DFT results

Q: What does DFT (PBEsol) give for CaRhP (P213)?
A: The cell volume (Z = 4) is 230.1 Å³.

Q: What does r2SCAN+U give for BiFeMnO₆Sr (R3)?
A: The cell volume (hexagonal axes, Z = 3) is 350.7 Å³.

Q: What does optB88-vdW give for Sb₂Te₃ (P3̄m1)?
A: The cell volume (Z = 1) is 177.7 Å³.

Task: estimate the DFT (PBEsol) result for BiS₃Sb (Cc).
Answer: cell volume (Z = 4) 481.1 Å³

Q: What does DFT (PBEsol) give for Ti3Ru2Rh (P4/mmm)?
A: The cell volume is 85.29 Å³ and the number of formula units Z is 1.

Q: What does DFT (r2SCAN) give for LiLaTiO4 (Ama2)?
A: The cell volume (Z = 4) is 371.0 Å³.

Task: estimate the DFT (r2SCAN) result for K₂Se₄SnZn (I4̄2m).
Answer: cell volume 440.5 Å³, number of formula units Z 2 and volume per atom 27.53 Å³

Q: What does SevenNet-l3i5 (machine-learned potential) give for EuSi₃ (P4/mmm)?
A: The cell volume (Z = 1) is 75.27 Å³ and the volume per atom is 18.82 Å³.